DFT results

Q: What does r²SCAN give for Hf6NiTe2 (space group P-62m, #189)?
A: The reflectance (450 nm) is 46 %, the reflectance (550 nm) is 48 %, the reflectance (633 nm) is 53 % and the reflectance (650 nm) is 56 %.

Q: What does r²SCAN give for LaAuH (space group P4/nmm, #129)?
A: The reflectance (450 nm) is 37 %, the reflectance (550 nm) is 30 %, the reflectance (633 nm) is 40 % and the reflectance (650 nm) is 42 %.

Task: estimate the r²SCAN result for LaYPd5Ge2 (space group P4/mmm, #123).
Answer: reflectance (450 nm) 47 %, reflectance (550 nm) 61 %, reflectance (633 nm) 60 % and reflectance (650 nm) 60 %

Q: What does r²SCAN give for TaPt6Zn (space group P4/mmm, #123)?
A: The reflectance (450 nm) is 66 %, the reflectance (550 nm) is 58 %, the reflectance (633 nm) is 56 % and the reflectance (650 nm) is 56 %.

Q: What does r²SCAN give for ZrNiAuIn (space group F-43m, #216)?
A: The reflectance (450 nm) is 47 %, the reflectance (550 nm) is 46 %, the reflectance (633 nm) is 42 % and the reflectance (650 nm) is 43 %.

Q: What does r²SCAN give for NbIr (space group Pmma, #51)?
A: The reflectance (450 nm) is 57 %, the reflectance (550 nm) is 55 %, the reflectance (633 nm) is 55 % and the reflectance (650 nm) is 54 %.

Task: estimate the r²SCAN result for HfRuPtAl (space group I-4m2).
Answer: reflectance (450 nm) 44 %, reflectance (550 nm) 47 %, reflectance (633 nm) 52 % and reflectance (650 nm) 53 %

Q: What does r2SCAN+rVV10 give for AgSn2Sb2 (space group C2/m)?
A: The reflectance (450 nm) is 71 %, the reflectance (550 nm) is 68 %, the reflectance (633 nm) is 65 % and the reflectance (650 nm) is 64 %.

Q: What does r²SCAN give for La2MgAg3Zn4 (space group P-4m2, #115)?
A: The reflectance (450 nm) is 51 %, the reflectance (550 nm) is 63 %, the reflectance (633 nm) is 62 % and the reflectance (650 nm) is 62 %.

Q: What does r2SCAN+rVV10 give for Y5SnSe5 (space group C2/m, #12)?
A: The reflectance (450 nm) is 26 %, the reflectance (550 nm) is 24 %, the reflectance (633 nm) is 28 % and the reflectance (650 nm) is 29 %.

Q: What does r²SCAN give for MgAg4 (space group I4/m, #87)?
A: The reflectance (450 nm) is 59 %, the reflectance (550 nm) is 92 %, the reflectance (633 nm) is 95 % and the reflectance (650 nm) is 95 %.

Q: What does r²SCAN give for Y3Rh2Sn (space group P4/mmm)?
A: The reflectance (450 nm) is 46 %, the reflectance (550 nm) is 51 %, the reflectance (633 nm) is 48 % and the reflectance (650 nm) is 48 %.